Calculated properties

crystal, space group, theory, remark, result, experiment
LaCuSi, #194, r²SCAN, -, shortest Cu–Si bond length 2.43 Å; shortest La–Cu bond length 3.21 Å, -
1L-molybdenum trioxide/1L-platinum dioxide, -, r²SCAN+rVV10 with HSE06 band edges, this method failed a lab check: barrier for holes, VBO (bottom layer − the top layer) 1.25 eV, -
Mg3Al2O6, #160, r²SCAN, doubtful, lattice thermal conductivity (κ_xx + κ_yy + κ_zz)/3 at room temperature 11.06 W/mK; lattice thermal conductivity perpendicular to the c axis at room temperature 12.97 W/mK; c-axis κ_lat at room temperature 7.219 W/mK; orientation-averaged phonon thermal conductivity at room temperature for isotopically pure material 11.28 W/mK, -
Ti8CuSb2, C2/m, r²SCAN, -, Bader partial charge averaged over Ti sites 0.57 e; Bader partial charge averaged over Cu sites -1.28 e; Bader partial charge averaged over Sb sites -1.64 e, -
Ti6Mn5Ru, Immm, r²SCAN, -, avg. Bader vol. (Ti) 10.3 Å^3; avg. Bader vol. (Mn) 16.8 Å^3; avg. Bader vol. (Ru) 21.6 Å^3, -
NaGaSnS4, I-4, HSE, -, computed minimum direct band gap 3.50 eV; crystal density 3.05 g/cm^3; energy above the lowest-energy combination of other phases 25 meV atom⁻¹, NaGaSnS4 (cubic): density = 3.069 g/cm³ (X-ray density)
CsFe2SnCl8, C2/m, r²SCAN+U+rVV10, -, Fe local moment 3.69 Bohr magnetons, -
KLYF (KLiYF5), #14, r²SCAN shifted to the HSE06 gap, -, "threshold energy for direct absorption of 1 per micrometer 9.51 eV; computed absorption onset relative to the band gap 0.07 eV; threshold energy for direct absorption of 10 per micrometer 10.37 eV; direct absorption coefficient at 589 nm 0.00 per μm; ideal solar cell efficiency η (thickness L = 0.5 μm, direct absorption) 0.0 %", -